| Compound | Symmetry | Case | Method | Result |
|---|---|---|---|---|
| Ca₃LiAsO₆ | R-3c | element: Ca | r2SCAN, harmonic | ratio of the lowest phonon gap's upper edge to its lower (1 if there is no gap) by r2SCAN 1; zero-point energy by r2SCAN 66.0 meV per atom; vibrational entropy at 298 K by r2SCAN 196 J/(mol K); mean frequency of Ca's vibrations by r2SCAN 231 cm⁻¹; mean force constant of Ca by r2SCAN 143 N/m; root-mean-square displacement of Ca along one axis at 0 K by r2SCAN 0.0455 Å |
| SrGeN₂ | P2₁2₁2₁ | - | r2SCAN, harmonic | ratio of the lowest phonon gap's upper edge to its lower (1 if there is no gap) by r2SCAN 1.03; zero-point energy by r2SCAN 65.8 meV per atom; vibrational entropy at 298 K by r2SCAN 84.0 J/(mol K); harmonic heat capacity at 298 K by r2SCAN 76.4 J/(mol K) |